First-principles data

- CaCNP (R3m, #160): MACE-MPA-0 (machine-learned potential) unit cell volume (hexagonal axes, 12 atoms) 235.7 Å³, volume per atom 19.64 Å³
- GeSi3 (R3m, #160): DFT-LDA unit cell volume (hexagonal axes, 12 atoms) 240.8 Å³
- ZnTiO3 (Fddd): hybrid DFT (HSE06) unit cell volume 883.2 Å³, number of formula units Z 16
- CsRbZn2I6 (Cm): hybrid DFT (HSE06) unit cell volume 973.8 Å³, number of formula units Z 2
- PbCdSe2 (R3m): DFT-LDA unit cell volume (hexagonal axes) 341.6 Å³, number of atoms in the cell 12
- titanium tin selenide (TiSn3Se8) (C2/m, #12): PBE+D3(BJ) unit cell volume 582.9 Å³, number of atoms in the cell 24
- CuAlTeS (Cc, #9): r2SCAN+rVV10 unit cell volume (16 atoms) 355.2 Å³
- Mg-Zn compound Mg7Zn (P-6m2, #187): DFT (PBE) unit cell volume 173.3 Å³, number of formula units Z 1
- Cr-Rh-Pt compound CrRh5Pt2 (I4/mmm, #139): DFT (r2SCAN) unit cell volume (Z = 2) 224.2 Å³, volume per atom 14.01 Å³
- (Se3S3)(Cl2)3 (R3, #146): r2SCAN+D4 unit cell volume (hexagonal axes) 1119 Å³, number of formula units Z 3
- Mg2Hg2S3Te (R3m, #160): DFT (PBEsol) unit cell volume (hexagonal axes, 24 atoms) 634.9 Å³
- Ca-Nb-Os-Ga compound CaNbOsGa (F-43m, #216): PET-MAD-S 1.6+D3(BJ) (machine-learned potential) unit cell volume (16 atoms) 264.6 Å³, volume per atom 16.54 Å³
- Sr-Sn compound SrSn5 (P6/mmm, #191): DFT (PBEsol) unit cell volume 165.6 Å³, number of formula units Z 1
- Tl2Li2SeTe (P4mm, #99): SevenNet-0 (machine-learned potential) unit cell volume 155.8 Å³, number of formula units Z 1
- Mg2PtAl (P63/mmc): hybrid DFT (HSE06) unit cell volume 141.6 Å³, number of formula units Z 2
- TaMoCN (R3m, #160): optB88-vdW unit cell volume (hexagonal axes, Z = 3) 130.8 Å³